First-principles data

[DFT (PBEsol)] Al6CoNiRh4 (space group C2/m, no. 12): computed band gap = 0.00 eV
[DFT (r2SCAN)] AuBa2O4Sc (space group P4/mmm, no. 123), on the lattice of Ba2ScAgO4: computed band gap = 2.25 eV
[r2SCAN+U] Cs2LiTiF6 (space group C2/m): computed band gap = 2.01 eV
[hybrid DFT (HSE06)] Cu3Nb4Rh (space group Pmmm, no. 47), on the lattice of Nb4Ir3Rh: computed band gap = 0.00 eV
[hybrid DFT (HSE06)] Cr5Si (space group Cmmm, no. 65): computed band gap = 0.00 eV
[DFT (r2SCAN)] BaRuIrAs2 (space group I-4m2): computed band gap = 0.00 eV
[r2SCAN+rVV10] PtRh2Se5 (space group P-1, no. 2): computed band gap = 0.00 eV
[DD-r2SCANH] Mg3O4Zn (space group Cmmm, no. 65), at 4 GPa: computed band gap = 7.04 eV